We ran HSE06, with the vacuum from r²SCAN on Th₂N₂SeBr (1 0 0) (Cmce, No. 64) and found that its surface IP (HSE06) is 5.01 eV and its surface EA (HSE06) is 3.78 eV. We ran HSE06, with the vacuum from r²SCAN+rVV10 on CaPbB₂O₆ (101̄4) (R3̄, No. 148) and found that its surface IP (HSE06) is 8.04 eV and its E_vac − E_CBM (HSE06, most stable face) is 4.08 eV. When LiRbO (0 0 1) (P4/nmm, No. 129) is calculated with HSE06, with the vacuum from r²SCAN+rVV10, the surface IP (HSE06) is 1.48 eV and the surface EA (HSE06) is -1.82 eV. We ran HSE06, with the vacuum from r²SCAN+rVV10 on ordered In₀.₅Al₀.₅F₃ (011̄2) (R3̄, No. 148) (against: InP) and found that its surface IP (HSE06) is 12.41 eV and its surface EA (HSE06) is 4.66 eV. When ordered AlTe₀.₅Se₀.₅ (0001) (P3̄m1, No. 164) is calculated with HSE06, with the vacuum from r²SCAN+rVV10, the surface IP (HSE06) is 5.12 eV and the E_vac − E_CBM (HSE06, most stable face) is 3.64 eV. When the (001) surface of UB2O6 (C2/c) is calculated with HSE06, with the vacuum from r²SCAN+rVV10, the surface IP (HSE06) is 9.24 eV and the E_vac − E_CBM (HSE06, most stable face) is 4.32 eV. When Bi₂LaO₄I (1 0 0) (P4/mmm, No. 123) is calculated with HSE06, with the vacuum from r²SCAN+rVV10, the surface IP (HSE06) is 5.59 eV and the surface EA (HSE06) is 3.50 eV. When AuNa₅O₂Se (1 0 0) (P4/mmm, No. 123) is calculated with HSE06, with the vacuum from r²SCAN+rVV10, the surface IP (HSE06) is 4.58 eV and the surface EA (HSE06) is 1.80 eV. We ran HSE06, with the vacuum from r²SCAN+rVV10 on Sn₂MgCaO₆ (112̄0) (R3, No. 146) (against: InP) and found that its surface IP (HSE06) is 8.36 eV and its surface EA (HSE06) is 4.32 eV. We ran HSE06, with the vacuum from r²SCAN+rVV10 on CdCa₂Br₆ (0001) (R3̄, No. 148) (against: CdTe) and found that its surface IP (HSE06) is 8.06 eV and its surface EA (HSE06) is 3.45 eV. When the (001) surface of ZrSn5S12 (P2/m) is calculated with HSE06, with the vacuum from r²SCAN+rVV10, the surface IP (HSE06) is 6.88 eV and the E_vac − E_CBM (HSE06, most stable face) is 5.47 eV. When the (110) surface of chalcopyrite CdGeAs2 (I-42d) is calculated with HSE06, with the vacuum from r²SCAN+rVV10, the surface IP (HSE06) is 5.09 eV and the E_vac − E_CBM (HSE06, most stable face) is 4.38 eV.